- La2AuGe3 (C2/m): DFT-r2SCAN energy above hull 0.0 meV/atom, cohesive energy 4.71 eV/atom, states at Fermi level 0.49 per eV per atom, unenhanced Sommerfeld coefficient 7.02 mJ/(mol K²), density 8.02 g/cm³, formation energy with spin-orbit coupling -0.903 eV/atom
- VCr5 (Cmmm): PBEsol+DMFT electronic heat capacity coefficient γ 10.236 mJ/(mol K²)
- Hf (P63/mmc): PBEsol with spin–orbit coupling superconducting gap 0.85 meV, gap spread 26 %, London penetration depth 61 nm, coherence length 48 nm, Sommerfeld coefficient with phonon enhancement 5.3 mJ/(K² mol of formula units), states of both spins at Fermi level 1.19 per eV per atom; vs measured: Hf (α, A3, P63/mmc): Sommerfeld coefficient = 2.21 mJ/(mol K²)
- DyCo4B4 (P42/nmc): DFT-r2SCAN energy above hull 11 meV/atom, states at Fermi level 0.38 per eV per atom, unenhanced Sommerfeld coefficient 8.01 mJ/(mol K²), density 8.51 g/cm³, net moment without 4f moments 0.00 μB per formula unit